| Compound | Functional | Calculated second layer's gap [eV] |
|---|---|---|
| interface of InSb₀.₃₁₂₅As₀.₆₈₇₅ with In₀.₆₈₇₅Al₀.₃₁₂₅P₀.₄₃₇₅Sb₀.₅₆₂₅ grown on GaSb(001) | HSE06 + SOC | 0.971 |